DFT results

[PBEsol+DMFT] MnWP2 [P63/mmc]: Sommerfeld constant = 38.612 mJ/(mol K²)
[PBEsol+DMFT] Ti₃S₄Te₂ [C2/m, No. 12]: Sommerfeld constant = 6.741 mJ/(mol K²)
[PBEsol+DMFT] FeGaSi [C2/m, No. 12]: Sommerfeld constant = 8.652 mJ/(mol K²)
[PBEsol+DMFT] (101̄1)-oriented Co₂Cu₂Al surface [R3̄m, No. 166], 6.6 Å thick layer: Sommerfeld constant = 41.045 mJ/(mol K²)
[PBEsol+DMFT] TaV2N3 [R32], on the lattice of TaW2N3: Sommerfeld constant = 1.278 mJ/(mol K²)
[PBEsol+DMFT] (101̄0)-oriented hexagonal PdTe surface, 3.6 Å thick layer: Sommerfeld constant = 3.506 mJ/(mol K²)
[PBEsol+DMFT] Ti6HfAl [P-6m2], -0.5% biaxial strain in the (0001) plane: Sommerfeld constant = 20.424 mJ/(mol K²)
[PBEsol+DMFT] Zr₃TiCo₄Ge₄ [Pm, No. 6], uniaxially strained by +2.4% along [100]: Sommerfeld constant = 26.23 mJ/(mol K²)
[PBEsol+DMFT] Pb₂Mo₂NO₅ [P4/mmm, No. 123]: Sommerfeld constant = 8.66 mJ/(mol K²)
[PBEsol+DMFT] HfPd2P2 [P-3m1], (11-20) surface, 3.9 Å film: Sommerfeld constant = 5.790 mJ/(mol K²)
[PBEsol+DMFT] V2Al3 [C2/m]: Sommerfeld constant = 5.605 mJ/(mol K²)
[PBEsol+DMFT] (010)-oriented Ti₆VRh₅ surface [Cmmm, No. 65], 6.4 Å thick layer: Sommerfeld constant = 43.28 mJ/(mol K²)
[PBEsol+DMFT] ScNbSi [P4/nmm]: Sommerfeld constant = 9.522 mJ/(mol K²)
[PBEsol+DMFT] CoNi₂Se₄ [C2/m, No. 12]: Sommerfeld constant = 13.559 mJ/(mol K²)
[PBEsol+DMFT] RuCo2Ni2 [C2/m]: Sommerfeld constant = 52.45 mJ/(mol K²)
[PBEsol+DMFT] VPd₃ [P6₃/mmc, No. 194], under biaxial strain of -0.75% in the (0001) plane: Sommerfeld constant = 24.676 mJ/(mol K²)
[PBEsol+DMFT] TaNb₂W₃ [P4/mmm, No. 123]: Sommerfeld constant = 9.438 mJ/(mol K²)
[PBEsol+DMFT] CaMn2NP, (100) film, about 7 Å thick (on the ordered crystal's own axes), with Zn for the outermost Mn: Sommerfeld constant = 19.270 mJ/(mol K²)
[PBEsol+DMFT] Ti₂Mo₂C₃ [C2/m, No. 12]: Sommerfeld constant = 6.545 mJ/(mol K²)
[PBEsol+DMFT] TiTaNiSi₅ [P4/mmm, No. 123]: Sommerfeld constant = 13.856 mJ/(mol K²)
[PBEsol+DMFT] NiGeOS [P4/nmm]: Sommerfeld constant = 7.524 mJ/(mol K²)
[PBEsol+DMFT] (001)-oriented Ti₈C₂N surface [C2/m, No. 12], 13.4 Å thick layer: Sommerfeld constant = 27.73 mJ/(mol K²)
[PBEsol+DMFT] Ba₃Nb₂SnO₉ [P3̄m1, No. 164]: Sommerfeld constant = 23.54 mJ/(mol K²)
[PBEsol+DMFT] Ni3Co [P63/mmc], -2.4% biaxial strain in the (0001) plane: Sommerfeld constant = 84.08 mJ/(mol K²)